[r2SCAN] ScTiPt6 (P4/mmm): electronic density of states at the Fermi level N(EF) = 0.43 per eV per atom